Within r2SCAN meta-GGA, KBaTiNbO₆ (space group #31) is found to have a volume of the unit cell of 260.2 Å³ and a number of atoms in the cell of 20.

Within PBE+D3, In₃P₂As (space group #156) is found to have a volume of the unit cell (12 atoms) of 322.4 Å³.

K2AgAuI6 (space group C2/m) was studied in r²SCAN+rVV10, where its volume of the unit cell (20 atoms) equals 766.8 Å³ and its volume per atom equals 38.34 Å³.

Within r²SCAN+rVV10, PdAuF₆ (space group #14) is found to have a volume of the unit cell of 217.0 Å³ and a number of formula units Z of 2.

Within PET-OMAD-S (machine-learned potential), Zn2SSe (space group P-4m2) is found to have a volume of the unit cell (4 atoms) of 82.96 Å³.

Within PET-OMAD-S (machine-learned potential), Mg₄AlSn (space group #123) is found to have a volume of the unit cell of 148.9 Å³ and a number of formula units Z of 1.

Lu₂Bi₄O₉ (space group #12) was studied in MACE-MPA-0 (machine-learned potential), where its volume of the unit cell (30 atoms) equals 476.5 Å³.

CuAgIrBr₆ (space group #146) was studied in r²SCAN+D3(BJ)-ATM, where its volume of the unit cell (hexagonal axes, 27 atoms) equals 686.2 Å³.

alpha-quartz silicon(IV) oxide was studied in r2SCAN meta-GGA, where its volume of the unit cell equals 113.6 Å³ and its number of atoms in the cell equals 9.

alpha-TiNBr (space group Pmmn) was studied in r²SCAN+D4, where its volume of the unit cell (6 atoms) equals 110.7 Å³.

Within DFT (PBEsol), Ca2Pt2SiGe (space group P21) is found to have a volume of the unit cell of 258.2 Å³ and a number of formula units Z of 2.

Within DFT-LDA, indium mononitride (space group #187) is found to have a volume of the unit cell (Z = 1) of 25.93 Å³.